DFT results

Task: estimate the vdW-DF3-opt2 result for orthorhombic PdK₂TeSe in Imm2, #44.
Answer: total magnetization 0.00 μB per formula unit

Q: What does r2SCAN+rVV10 give for β-Tm₂Si₂O₇ (remark: 4f moments left out)?
A: The total magnetization is 0.00 μB per formula unit.

Q: What does r2SCAN+rVV10 give for monoclinic NbCrSe₄S in P2₁/m, #11 (remark: the magnetic order is undecided)?
A: The total magnetization is 2.86 μB per formula unit.

Q: What does r2SCAN give for trigonal IrTi₄B₃C₂ in P3̄m1, #164?
A: The total magnetization is 0.00 μB per formula unit.

Task: estimate the r2SCAN result for triclinic MgCu₂O₄ in P1̄, #2.
Answer: total magnetization 0.00 μB per formula unit

Q: What does r2SCAN+rVV10 give for monoclinic Nb₄AuP₂S₂₀ in C2/c, #15?
A: The total magnetization is 1.00 μB per formula unit.

Q: What does r2SCAN give for Li7Mg4Cu7Sb2 in P-3m1?
A: The total magnetization is 0.00 μB per formula unit.

Q: What does r2SCAN give for trigonal Ti₃ZrLi₂Na₄Te₉ in P3m1, #156 (remark: the magnetic order is undecided)?
A: The total magnetization is 3.52 μB per formula unit.

Q: What does r2SCAN give for trigonal Nb₆HgTe₈ in P3̄, #147?
A: The total magnetization is 0.00 μB per formula unit.

Q: What does PBE give for C15 V₂Zr?
A: The total magnetization is 0.00 μB per formula unit.

Q: What does r2SCAN+rVV10 give for KFe(CN)3 in Fm-3m?
A: The total magnetization is 0.00 μB per formula unit.

Q: What does PBEsol give for MoCoB in Pnma?
A: The total magnetization is 0.00 μB per formula unit.